Calculated properties

According to DFT (r2SCAN), SrCaLa2Ni in P4/mmm has an energy above hull of 78 meV/atom, a cohesive energy of 3.33 eV/atom, a states at Fermi level of 0.97 per eV per atom, an unenhanced Sommerfeld coefficient of 11.40 mJ/(mol K²) and a density of 4.19 g/cm³.
At the DFT (r2SCAN) level, orthorhombic Ca3Zn6Ge5 in Pmmn shows an energy above hull of 45 meV/atom, a cohesive energy of 2.84 eV/atom, a states at Fermi level of 0.23 per eV per atom, an unenhanced Sommerfeld coefficient of 7.7 mJ/(mol K²) and a density of 5.39 g/cm³.
At the r2SCAN+rVV10 level, tetragonal SrCrC in P4/nmm shows an energy above hull of 135 meV/atom, a cohesive energy of 4.44 eV/atom, a states at Fermi level of 0.39 per eV per atom, an unenhanced Sommerfeld coefficient of 2.79 mJ/(mol K²) and a density of 4.25 g/cm³.
According to DFT (r2SCAN), EuCr2As2 in I4/mmm has an energy above hull of 0.0 meV/atom, a cohesive energy of 3.70 eV/atom, a states at Fermi level of 0.69 per eV per atom, an unenhanced Sommerfeld coefficient of 8.15 mJ/(mol K²) and a density of 6.75 g/cm³.
According to DFT (r2SCAN), hexagonal LaPtZn in P-6m2 has an energy above hull of 33 meV/atom, a cohesive energy of 4.63 eV/atom, a states at Fermi level of 0.61 per eV per atom, an unenhanced Sommerfeld coefficient of 4.35 mJ/(mol K²), a density of 9.85 g/cm³ and a formation energy with spin-orbit coupling of -0.920 eV/atom.
At the DFT (r2SCAN) level, TaAgAl2 in P4/mmm shows an energy above hull of 107 meV/atom, a cohesive energy of 4.66 eV/atom, a states at Fermi level of 0.25 per eV per atom, an unenhanced Sommerfeld coefficient of 2.36 mJ/(mol K²), a density of 8.69 g/cm³ and a formation energy with spin-orbit coupling of -0.163 eV/atom.
At the DFT (r2SCAN) level, MgCo6As3P in Amm2 shows an energy above hull of 78 meV/atom, a cohesive energy of 4.08 eV/atom, a states at Fermi level of 0.34 per eV per atom, an unenhanced Sommerfeld coefficient of 8.7 mJ/(mol K²) and a density of 7.68 g/cm³.
According to DFT (r2SCAN), tetragonal Y5RuRh4 in P4/mmm has an energy above hull of 4 meV/atom, a cohesive energy of 5.64 eV/atom, a states at Fermi level of 0.36 per eV per atom, an unenhanced Sommerfeld coefficient of 8.6 mJ/(mol K²) and a density of 8.01 g/cm³.
At the DFT (r2SCAN) level, NbRh5In4 in P4/mmm shows an energy above hull of 39 meV/atom, a cohesive energy of 4.81 eV/atom, a states at Fermi level of 0.55 per eV per atom, an unenhanced Sommerfeld coefficient of 12.9 mJ/(mol K²) and a density of 10.84 g/cm³.
According to DFT (r2SCAN), tetragonal LaRhPdSnSb in P4/nmm has an energy above hull of 7 meV/atom, a cohesive energy of 4.81 eV/atom, a states at Fermi level of 0.45 per eV per atom, an unenhanced Sommerfeld coefficient of 5.25 mJ/(mol K²), a density of 8.79 g/cm³ and a formation energy with spin-orbit coupling of -0.945 eV/atom.
At the DFT (r2SCAN) level, tetragonal LaAuAl5 in P4/mmm shows an energy above hull of 185 meV/atom, a cohesive energy of 3.95 eV/atom, a states at Fermi level of 0.28 per eV per atom, an unenhanced Sommerfeld coefficient of 4.69 mJ/(mol K²), a density of 5.56 g/cm³ and a formation energy with spin-orbit coupling of -0.347 eV/atom.
According to DFT (r2SCAN), C1b MnAuSn has an energy above hull of 0.0 meV/atom, a cohesive energy of 3.56 eV/atom, a states at Fermi level of 0.28 per eV per atom, an unenhanced Sommerfeld coefficient of 1.95 mJ/(mol K²), a density of 9.64 g/cm³ and a formation energy with spin-orbit coupling of -0.283 eV/atom.
According to DFT (r2SCAN), tetragonal Ba3Mg2Zn in P4/mmm has an energy above hull of 40 meV/atom, a cohesive energy of 1.92 eV/atom, a states at Fermi level of 0.77 per eV per atom, an unenhanced Sommerfeld coefficient of 10.80 mJ/(mol K²) and a density of 3.73 g/cm³.
At the r2SCAN+rVV10 level, tetragonal RuSe in P4/nmm shows an energy above hull of 177 meV/atom, a cohesive energy of 4.93 eV/atom, a states at Fermi level of 0.39 per eV per atom, an unenhanced Sommerfeld coefficient of 1.82 mJ/(mol K²) and a density of 7.29 g/cm³.
At the DFT (r2SCAN) level, orthorhombic Re2P in Pnma shows an energy above hull of 0.0 meV/atom, a cohesive energy of 6.46 eV/atom, a states at Fermi level of 0.42 per eV per atom, an unenhanced Sommerfeld coefficient of 2.97 mJ/(mol K²), a density of 16.37 g/cm³ and a formation energy with spin-orbit coupling of -0.270 eV/atom. Experiment gives it a density of 16.4 g/cm³ (X-ray).
According to DFT (r2SCAN), Li in Fm-3m has an energy above hull of 0.0 meV/atom, a cohesive energy of 1.58 eV/atom, a states at Fermi level of 0.47 per eV per atom, an unenhanced Sommerfeld coefficient of 1.10 mJ/(mol K²) and a density of 0.55 g/cm³. Measurements on Li (Fm-3m) find a density of 0.5445 g/cm³ (ccp, 78 K). Measurements on Li (Im-3m) find a cohesive energy of 38.1 kcal/mol (298 K). Measurements on Li (bcc, Im-3m) find a Sommerfeld coefficient of 1.63 mJ/(mol K²).